Calculated properties

formula  symmetry  case  method  remark  result  lab value
AlCr4Se8  F-43m  at 300 K  r2SCAN  -  median free path (heat carriers) 93 nm; median speed (heat carriers) 2.1 km/s; median lifetime (heat carriers) 30 ps  -
Ca3Ga4O9 (calcium gallium oxide)  Cmm2  -  HSE06  -  calculated least direct gap 4.44 eV; density 4.20 g/cm³; energy above competing phases -2 meV/atom  -
Al3AsSb2(100) surface  I-4m2  film thickness 4.3 Å  r2SCAN  -  surface electron affinity 3.65 eV  -
LaYO3(110)/ZnO(11-20)  -  -  r²SCAN+rVV10 with HSE06 band edges  -  valence offset (film less substrate) 0.10 eV; conduction offset (film less substrate) 3.94 eV  -
LaFeCoB2 (lanthanum iron cobalt boride)  I-4m2  -  r2SCAN  -  shear modulus 76.9 GPa; Young's modulus 195 GPa; Poisson ratio 0.27; density 6.83 g/cm³; hydrostatic bulk modulus 138 GPa; universal anisotropy index 0.99  -
Li2TlBiBr6 (lithium thallium bismuth bromide)  R-3  -  HSE06  -  calculated band gap 3.50 eV  -
WO(PO4)  C2/c  -  r²SCAN+U  -  elastic constant (C46) -7.2 GPa  -
Ba2MnZn2As2O2  I4/mmm  FM state  HSE06  -  calculated band gap 0.00 eV  -
FeGaRuO6  P-31c  at 600 K  r²SCAN+U  -  frequency below which heat is carried in 100 nm grains (50%) 83 cm-1; frequency below which heat is carried in 100 nm grains (90%) 210 cm-1  -
Ni-Pt compound Ni3Pt  P2/m  -  r2SCAN  -  largest atomic moment 0.92 μB; magnetisation 0.68 T; size of the spin polarisation at Fermi level 68 %; lead of parallel spins over the best other order 17 meV per magnetic atom  Ni0.75Pt0.25 (alloy): saturation moment per atom 0.44 μB
CaSn4  Imma  -  r2SCAN  -  calculated band gap 0.00 eV  -
SrAl4O7(100) covered by ScAl3(100)  -  -  r²SCAN+rVV10  this method failed a lab check: work of separation  work of separation 0.94 J/m²  -